Calculated properties

According to r2SCAN, Nb4RuIr3 (space group Pmmm) has an energy above the convex hull of 60 meV atom⁻¹, a cohesive energy E$_c$ of 7.15 eV per atom, a density of states at the Fermi level of 0.83 per eV per atom, a Sommerfeld constant without mass enhancement of 15.60 mJ/(mol K²), a volumetric mass density of 13.75 g cm⁻³ and a DFT+SOC formation energy of -0.476 eV per atom.
According to r2SCAN, AuBe5-type Cu$_5$Gd has an energy above the convex hull of 26 meV atom⁻¹, a cohesive energy E$_c$ of 4.06 eV per atom, a density of states at the Fermi level of 0.46 per eV per atom, a Sommerfeld constant without mass enhancement of 6.60 mJ/(mol K²) and a volumetric mass density of 9.19 g cm⁻³.
At the r²SCAN, harmonic, at constant volume level, Sr3Lu4O9 (space group R3) shows an isochoric heat capacity at 298 K from r2SCAN harmonic lattice dynamics of 336 J/(mol K).
According to r²SCAN+U, quasi-harmonic to first order, at constant pressure, with the electrons' part, if any, Cu$_3$SrO$_4$ (space group No. 223) has a constant-pressure heat capacity C$_p$ at 300 K calculated with r2SCAN+U of 167.2 J/(mol K).